Computed values

r2SCAN+rVV10 gives a-TaSiAlO$_{x}$ (Ta:Si:Al = 69:23:8) (remark: a learned potential made the glass; this method failed its lab check; its conductivities tend to be low) a κ_AF at room temperature of 0.607 W/(m·K) and an α(300 K) of 0.300 mm²/s.

r2SCAN+rVV10 gives non-crystalline aluminum calcium silicon oxide (Al₀.₅₅Ca₀.₂₆Si₀.₁₉O₁.₄₆₅) (remark: a learned potential made the glass; this method failed its lab check; its conductivities tend to be low) a κ_AF at room temperature of 1.08 W/(m·K) and an α(300 K) of 0.491 mm²/s.

r2SCAN+rVV10 predicts that non-crystalline zirconium niobium lanthanum oxide (Zr₀.₅Nb₀.₃La₀.₂O₂.₀₅) (remark: a learned potential made the glass; this method failed its lab check; its conductivities tend to be low) has a κ_AF at room temperature of 0.895 W/(m·K) and an α(300 K) of 0.378 mm²/s.

r2SCAN+rVV10 predicts that non-crystalline niobium bismuth lanthanum zinc oxide (Nb₀.₄₇Bi₀.₂₄La₀.₁₅Zn₀.₁₄O₁.₉) (remark: a learned potential made the glass; this method failed its lab check; its conductivities tend to be low) has a κ_AF at room temperature of 0.688 W/(m·K) and an α(300 K) of 0.306 mm²/s.

r2SCAN+rVV10 gives non-crystalline Si₂₄.₁O₆₂Sr₁₃.₉ (remark: a learned potential made the glass; this method failed its lab check; its conductivities tend to be low) a κ_AF at room temperature of 0.612 W/(m·K) and an α(300 K) of 0.327 mm²/s.

r2SCAN+rVV10 predicts that amorphous Ti52La36Al12 oxide (remark: a learned potential made the glass; this method failed its lab check; its conductivities tend to be low) has a κ_AF at room temperature of 0.873 W/(m·K) and an α(300 K) of 0.366 mm²/s.

r2SCAN+rVV10 gives amorphous Ta69Si31 oxide (remark: a learned potential made the glass; this method failed its lab check; its conductivities tend to be low) a κ_AF at room temperature of 0.646 W/(m·K) and an α(300 K) of 0.320 mm²/s.

r2SCAN+rVV10 predicts that non-crystalline SiBON (33.4 at.% Si, 8.3 at.% B, 16.3 at.% O and 42 at.% N) (remark: a learned potential made the glass; this method failed its lab check; its conductivities tend to be low) has a κ_AF at room temperature of 1.23 W/(m·K) and an α(300 K) of 0.621 mm²/s.